1. Ti5Ge3Se (P63/mcm, no. 193): PBEsol volume of the conventional unit cell (Z = 2) 280.7 Å³
2. Mg3ZnGe2O8 (P-3m1): r²SCAN unit cell volume 153.7 Å³, number of formula units Z 1, volume per atom 10.98 Å³
3. TiTaWAl (F-43m, no. 216): r²SCAN volume of the unit cell 261.7 Å³, number of atoms in the cell 16, volume per atom 16.35 Å³
4. Sr4N2Se (Cmcm): r²SCAN unit cell volume (Z = 4) 674.8 Å³
5. NaGaTe2 (I4/mcm, no. 140): PBEsol volume of the conventional unit cell 443.1 Å³, number of atoms in the cell 16
6. Ca6Zn5Sn (Immm, no. 71): PBEsol unit cell volume (Z = 2) 581.2 Å³
7. L21 Ni2NbGa: RPBE unit-cell volume 219.7 Å³, number of formula units Z 4
8. BeZnS2 (Pmc21, no. 26): B1WC conventional cell volume (8 atoms) 132.2 Å³, volume per atom 16.53 Å³
9. Cu3Cr2IrO6 (C2/m, no. 12): r2SCAN+U conventional cell volume (Z = 2) 270.7 Å³, volume per atom 11.28 Å³
10. ScNaZr2O6 (I-42m, no. 121): SevenNet-l3i5 (machine-learned potential) conventional cell volume (20 atoms) 259.9 Å³
11. W2Ta (Fmmm, no. 69): PET-OMat-S (machine-learned potential) unit-cell volume (Z = 4) 201.1 Å³
12. Na4H2O2BrCl (Pm, no. 6): r2SCAN+D3(BJ) volume of the conventional unit cell (10 atoms) 153.7 Å³